At the B3PW91 level, tetragonal CuHg2AlSe4 (#82) shows a unit-cell volume of 409.4 Å³, a number of atoms in the cell of 16 and a volume per atom of 25.59 Å³.